Computed values

Mo3HfCN3 in #99 | DFT (PBEsol) | density of electronic states g(E) within roughly 0.2 eV on either side of the Fermi level: 0.565 states/eV per atom
Hf4SnC2As in #187 | rMGGAC | density of electronic states g(E) within roughly 0.2 eV on either side of the Fermi level: 0.238 states/eV per atom
La2Li3AlPb4 in P-4m2 | WC | density of electronic states g(E) within roughly 0.2 eV on either side of the Fermi level: 0.146 states/eV per atom
NbW2S3Te3 in #8, under biaxial strain of -1.2% in the (100) plane | rVV10 | density of electronic states g(E) within roughly 0.2 eV on either side of the Fermi level: 0.454 states/eV per atom | E_strained − E_unstrained: 2.045 meV per atom | average in-plane stress (σxx + σyy)/2 (tensile > 0): -1.122 GPa